Simulation summary

Calculations on BaSrF4 in P4/mmm with LDA (VWN) (remark: doubtful: it includes the strain energy of another functional's geometry) yield an alloy formation enthalpy from the Fm-3m parent compounds SrF2 and BaF2 of 15.34 meV atom⁻¹.